We ran r²SCAN+rVV10 on NiMnFeS3 (P21/m) and found that its layer thickness between outermost nuclei is 3.00 Å, its layer strain when freed is 0.0 %, its layer spacing in the crystal is 5.65 Å and its shortest contact between layers is 3.49 Å.

When CrSeBr (P3m1) is calculated with r²SCAN+rVV10, the layer thickness between outermost nuclei is 2.94 Å, the layer strain when freed is -0.2 %, the layer spacing in the crystal is 6.16 Å and the shortest contact between layers is 3.85 Å.

When BiSeAt (P3m1) is calculated with r²SCAN+rVV10, the layer thickness between outermost nuclei is 3.71 Å, the layer strain when freed is -0.2 %, the layer spacing in the crystal is 6.81 Å and the shortest contact between layers is 3.96 Å.

We ran r²SCAN+rVV10 on LiTlCl4 (C2/m) and found that its layer thickness between outermost nuclei is 3.00 Å, its layer spacing in the crystal is 5.84 Å and its shortest contact between layers is 3.60 Å.